Simulation summary

hexagonal titanium manganese boride (TiMnB4) in P6/mmm, no. 191 was studied in DFT (r2SCAN), where its states at the Fermi level equals 0.13 per eV per atom.
h-BN in P63/mmc was studied in rVV10, where its lowest optical phonon at the zone centre (negative if imaginary) equals 46.86 cm⁻¹, its mean lattice thermal conductivity at 300 K equals 220.2 W/(m K), its lattice thermal conductivity across the c axis at 300 K equals 327.3 W/(m K), its lattice thermal conductivity along the c axis at 300 K equals 6.067 W/(m K) and its mean lattice thermal conductivity at 300 K with a single isotope of each element equals 269.1 W/(m K). Measurements on BN (P63/mmc) find a thermal conductivity of 25.1 W/(m K) (hexagonal, ceramic, hot-pressed, density 2.0 g/cm3), a thermal conductivity of 400 W/(m K) (hexagonal, in the basal plane, 298 K, bulk, approximate) and a thermal conductivity of 2.9 W/(m K) (hexagonal (α-BN), along c).
Within r2SCAN+rVV10 shifted to the HSE06 gap, monoclinic potassium lithium protactinium selenide (K2Li2PaSe4) in C2/m, no. 12 is found to have a calculated onset above band gap of 0.40 eV, an onset of direct absorption at 10 per μm of 4.39 eV, a direct absorption at 589 nm of 0.00 per μm and an efficiency of an ideal solar cell 0.5 μm thick by direct absorption of 6.2 %.
Y4AlS3 in I4/mmm (on the lattice of Y4InS3) was studied in hybrid DFT (HSE06), where its bulk modulus equals 69 GPa.
tetragonal indium tin molybdenum oxide (InSnMoO6) in P4_2nm, no. 102 (600 K) was studied in r2SCAN+U, where its lattice thermal conductivity within one 100 nm grain (a) equals 5.4 W/(m K), its lattice thermal conductivity within one 100 nm grain (b) equals 5.4 W/(m K) and its lattice thermal conductivity within one 100 nm grain (c) equals 5.7 W/(m K).
Within r2SCAN+U+rVV10, monoclinic sodium chromium bromide (Na2CrBr4) in C2/m, no. 12 is found to have a hole mass (at 29° from c) of 4.3 m_e, a hole mass (along b) of 7.5 m_e and a hole mass (at 4° from [101]) of 20 m_e.
Within DFT (r2SCAN), tetragonal copper cadmium oxide (Cu2CdO4) in I4_1/a, no. 88 (600 K) is found to have a frequency below which heat is carried (50%) of 64 cm-1 and a frequency below which heat is carried (90%) of 197 cm-1.
orthorhombic thallium manganese zirconium telluride (TlMnZrTe3) in Cmcm, no. 63 was studied in hybrid DFT (HSE06), where its calculated band gap equals 0.00 eV.
Within r2SCAN+rVV10, Sn-119 Moessbauer spectrometry of monoclinic Sn4SiSe6 in Cc, no. 9 is found to have a mean isomer shift against CaSnO3 or SnO2 of 3.52 mm/s.
Zr2BS MAX phase was studied in rSCAN, where its calculated band gap equals 0.00 eV.
Within HSE06 with spin–orbit coupling, orthorhombic strontium zinc arsenide (Sr2ZnAs2) in Cmc2_1, no. 36 is found to have a undoped Seebeck coefficient (a, 600 K) of -135 μV/K, a undoped Seebeck coefficient (a, 900 K) of -182 μV/K, a undoped Seebeck coefficient (b, 600 K) of -554 μV/K, a undoped Seebeck coefficient (b, 900 K) of -290 μV/K, a undoped Seebeck coefficient (c, 600 K) of -790 μV/K and a undoped Seebeck coefficient (c, 900 K) of -503 μV/K.
hexagonal lanthanum titanium phosphide (La3TiP5) in P6_3/mcm, no. 193 was studied in DFT (r2SCAN), where its volume equals 21.5 Å³ per atom.